Simulation summary

According to PBEsol, monoclinic HfNb2CN2 in C2/m has a conventional cell volume (Z = 2) of 132.0 Å³.